We ran r2SCAN+U on KSrPuBr6 in P-31c and found that its opposite-spin valence band edge below the VBM is 1.10 eV and its width of the fully spin-polarized energy window above the CBM is 1.71 eV. When a neutral Ni vacancy (next to 2 Pt and 6 Sn) in Pt2Ni3Sn4 in P3m1 (36-atom cell) is calculated with r2SCAN meta-GGA, the mean outward relaxation of the nearest neighbours around the defect is -0.014 Å and the maximum atomic displacement in the host lattice is 0.064 Å.